DFT results

| Formula | Space group | Method | Result |
|---|---|---|---|
| FeAl | Cmcm | DFT-LDA | volume of the unit cell (8 atoms) 95.31 Å³ |
| tetragonal HgLa₂O₂ | I4/mmm, #139 | r2SCAN meta-GGA | unit cell volume (10 atoms) 223.1 Å³ |
| rhombohedral ZnNa₄Sb₂ | R-3m, #166 | r2SCAN meta-GGA | cell volume V (hexagonal axes, Z = 3) 673.7 Å³ |
| tetragonal CoTi₅ | P4/mmm, #123 | GGA-PBEsol | unit-cell volume 91.39 Å³; number of formula units Z 1 |